First-principles data

When AlGaAs₂ (112) [P4̄m2] [zincblende (110)] covered by CdSnP₂ (110) [I4̄2d], coincidence cell 3 is calculated with r2SCAN+rVV10 with HSE06 band edges (remark: not checked against measurements), the valence band offset (CdSnP₂ relative to AlGaAs₂) is -0.08 eV and the conduction band offset (CdSnP₂ relative to AlGaAs₂) is -0.63 eV. We ran r²SCAN on Sn₉YCa₂ [P4/mmm, No. 123] and found that its unscreened free-carrier plasma energy ħω_p is 5.69 eV, its ħω of the lowest plasmon is 13.49 eV, its plasmonic figure of merit −ε′/ε″ at 633 nm is 1.3, its αs (opaque sample) is 20 %, its daylight transmission at 10 nm thickness is 18 % and its spectral width of the indefinite-permittivity range is 0.00 eV. When Pt₂Y₂O₇ [Fd3̄m, No. 227] is calculated with r²SCAN, the highest LO frequency of the IR-active modes is 682 cm⁻¹. When anosovite-type Ta₃N₅ is calculated with PBEsol, the bulk modulus is 255 GPa. When electrons in the conduction band of Sr₅P₄ [Cmce, No. 64] is calculated with r2SCAN + SOC (remark: The undoped crystal's own electrons and holes change the coefficient by 10 μV/K or more up to 10¹⁸ per cm³ at 900 K, and the second set's often at heavier doping and lower temperature too. Those values hang on the gap, and on giving electrons and holes the same relaxation time. r2SCAN usually makes a gap too narrow. HSE06 gives these bands a gap of 1.49 eV), the thermopower at 300 K for a doping level of 1e+18 cm⁻³ is -709 uV/K, the thermopower at 300 K for a doping level of 1e+19 cm⁻³ is -511 uV/K, the thermopower at 300 K for a doping level of 1e+20 cm⁻³ is -315 uV/K and the thermopower at 300 K for a doping level of 1e+21 cm⁻³ is -129 uV/K. We ran r²SCAN on tin-119 Mössbauer spectra of Sn₄Au₄Sc₃ [Immm, No. 71] and found that its average isomer shift relative to CaSnO₃ or SnO₂ is 1.65 mm/s. When NbIrBa₂O₆ [Fm3̄m, No. 225] (T/K = 300) is calculated with r²SCAN, the lattice component of thermal conductivity (κl) is 9.3 W/m-K, the lattice thermal conductivity without isotope scattering is 9.4 W/m-K, the κL at 100 nm grain size is 5.9 W/m-K, the thermal diffusivity due to phonons is 3.7 mm²/s, the constant-volume heat capacity is 2.49 MJ/(m³ K) and the Cv-weighted anharmonic phonon linewidth as % of frequency is 1.5. When tetragonal Mo5Si3 [I4/mcm] is calculated with r²SCAN, the molybdenum phonon band centre is 189 cm⁻¹ and the silicon phonon band centre is 339 cm⁻¹. When Li on Sr's site in SrGa2Si2O8 [P21/c] is calculated with r2SCAN with HSE06 band edges (remark: further charges may be stable), the ZPL (e⁻ capture at q = 0) is 4.23 eV, the dFC (electron capture, initial charge state 0) is 1.30 eV, the ⟨ħω⟩ (e⁻ capture, initial q = 0) is 75 meV, the lower-bound estimate of the Huang–Rhys parameter S for electron trapping in charge state 0 is 17.3, the classical nonradiative multiphonon (NMP) barrier for electron capture in charge state 0 is 1.65 eV and the luminescence peak if a centre of charge 0 captures an electron radiatively is 2.93 eV. When NiEuSi₂ [Cmcm, No. 63] is calculated with r²SCAN, the free-carrier plasma frequency is 2.76 eV, the root mean square (RMS) electron velocity on the Fermi surface is 2.97 ×10⁵ m/s, the ρλ is 20.9 ×10⁻¹⁶ Ω m², the minimum unscreened plasma frequency is 2.25 eV, the largest principal value of ωp is 3.02 eV and the figure of merit ρλ along the optimal transport axis is 17.4 ×10⁻¹⁶ Ω m². When Fe₆Mn [C2/m, No. 12] (uniaxial strain ∥ [010]: +2%) is calculated with MEAM (force field) (remark: not the ground state), the strain energy per atom is 1.586 meV atom⁻¹ and the uniaxial tensile stress (negative in compression) is 1.934 GPa. We ran r²SCAN on BaLaMg2 [P4/mmm] and found that its real part of the relative permittivity at 633 nm is -3.5 and its imaginary part of the relative permittivity at 633 nm is 14. We ran r2SCAN shifted to the HSE06 gap on CsSnSbF6 [P3] and found that its direct absorption onset at α = 1 μm⁻¹ is 5.88 eV, its calculated absorption edge offset above Eg is 0.56 eV, its direct absorption onset at α = 10 μm⁻¹ is 5.93 eV, its absorption coefficient at 589 nm from direct transitions is 0.00 per μm and its ideal solar cell efficiency for a 0.5 μm thick absorber with direct absorption only is 0.0 %. We ran r2SCAN + SOC on PtCo₃Sc₄ [R3̄m, No. 166] and found that its orbital contribution to the Pt magnetic moment with spins oriented along the c axis is 0.039 μ_B and its orbital moment μL of Pt for spins parallel to the a axis is 0.037 μ_B. We ran HSE06 on a F-on-S substitution (F_S) in Ga₂Cu₂TeS₃ [C2, No. 5] (Wyck. 4c, x/a = 0.25, y/b = 0.28, z/c = 0.75) and found that its E(+1/-1) - E_VBM is 1.21 eV and its E_CBM - E(+1/-1) is 0.56 eV. We ran r2SCAN, for the best-conducting or the mean polarisation on InY₄Te₃ [Cmmm, No. 65] (remark: above a zero of ε1 at 0.87 eV that is too damped to count) and found that its lowest plasmon excitation energy (polarization-averaged or polarized along the best-conducting direction) is 15.11 eV.